Within hybrid DFT (HSE06), orthorhombic silver orthovanadate in Pnma, no. 62 is found to have an E_form of -1.14 eV atom⁻¹.
hexagonal BaMg6Y in P-6m2, no. 187 was studied in DFT (r2SCAN), where its E_form equals 0.01 eV atom⁻¹.
Within DFT (r2SCAN), tetragonal As4MgTb4Te in I-4, no. 82 is found to have an E_form of -1.62 eV atom⁻¹.
cubic barium stannate was studied in rev-vdW-DF2, where its E_form equals -2.39 eV atom⁻¹.
tetragonal PbTe3Tl4 in I4/mcm, no. 140 was studied in HSE06, corrected for spin-orbit coupling, where its E_form equals -0.31 eV atom⁻¹.
Within DFT (PBEsol), hexagonal Co4FeNi3 in P-6m2, no. 187 is found to have an E_form of -0.01 eV atom⁻¹.
Ba4Co2AuZn in P-6m2 was studied in SevenNet-0 (machine-learned potential), where its E_form equals -0.07 eV atom⁻¹.
tetragonal CdSe5Zn4 in I-4m2, no. 119 was studied in HSE06+D3, where its E_form equals -0.80 eV atom⁻¹.